DFT results

- SnS (space group P63mc): DFT (LDA) unit cell volume (4 atoms) 98.18 Å³
- Cs4CaMg3F12 (space group R-3m): DFT-r2SCAN volume of the unit cell (hexagonal axes, 60 atoms) 1006 Å³, volume per atom 16.77 Å³
- LiPd2Al4 (space group R-3m): DFT-r2SCAN conventional cell volume (hexagonal axes) 321.3 Å³, number of atoms in the cell 21
- Tl2SCl6 (space group Fm-3m): DFT-PBEsol conventional cell volume (36 atoms) 889.8 Å³, volume per atom 24.72 Å³
- KNaPdS2 (space group Cmc21): DFT-HSE06 cell volume V (20 atoms) 450.1 Å³
- CdP2 (space group I4122): PET-OMAD-S (machine-learned potential) volume of the conventional unit cell 261.3 Å³, number of formula units Z 4
- WC-type RuB: OFR2 unit cell volume 20.07 Å³, number of atoms in the cell 2
- Ba2SCl2 (space group P-3m1): optB88-vdW volume of the conventional unit cell 166.7 Å³, number of formula units Z 1
- AgMn3(CO3)4 (space group R32): r²SCAN+U unit cell volume (hexagonal axes, Z = 3) 648.0 Å³
- FrAu3S2 (space group C2/m): PET-MAD-S 1.6 (machine-learned potential) (remark: doubtful: it relaxed to a cell whose proportions differ from the given one's by over 8%) conventional cell volume 371.5 Å³, number of atoms in the cell 12
- Sr2NiPt3SiGe3 (space group P-4m2): DFT-HSE06 cell volume V (Z = 1) 188.2 Å³, volume per atom 18.82 Å³
- β-MoO3 (space group P21/c): PET-OMat-S (machine-learned potential) volume of the conventional unit cell (16 atoms) 225.0 Å³, volume per atom 14.06 Å³
- HgAlTeBr (space group P3m1): MACE-MPA-0 (machine-learned potential) (remark: doubtful: it relaxed to a cell whose proportions differ from the given one's by over 8%) unit cell volume (Z = 1) 157.7 Å³, volume per atom 39.43 Å³
- Ge2O(BO3)2 (space group C2): DFT-r2SCAN volume of the conventional unit cell (Z = 2) 294.8 Å³
- U2Ta (space group P6/mmm): PET-OMat-S (machine-learned potential) cell volume 58.40 Å³, number of atoms in the cell 3
- Mg2Zn2SeTe3 (space group Pm): PET-OMAD-S (machine-learned potential) cell volume (8 atoms) 231.6 Å³
- Pb2Zn2S3Te (space group Amm2): DFT-PBEsol volume of the unit cell (16 atoms) 430.9 Å³
- TlAg2UCl8 (space group P-1): r²SCAN+U cell volume (12 atoms) 372.5 Å³, volume per atom 31.04 Å³
- SrY4O6 (space group Cmcm): DFT-r2SCAN cell volume 638.0 Å³, number of atoms in the cell 44
- Cs2KSbBr6 (space group Fm-3m): HSEsol unit cell volume 1598 Å³, number of atoms in the cell 40
- Ca2OsH6 (space group Fm-3m): DFT-PBE unit-cell volume (Z = 4) 380.8 Å³
- NbV2Zn3 (space group C2/m): DFT-r2SCAN unit cell volume (Z = 2) 170.3 Å³, volume per atom 14.19 Å³
- KNaCu2Te2 (space group P-3m1): LC-ωPBE cell volume V 154.3 Å³, number of atoms in the cell 6
- Ge2Si (space group Cmcm): DFT-r2SCAN unit-cell volume (Z = 8) 525.8 Å³, volume per atom 21.91 Å³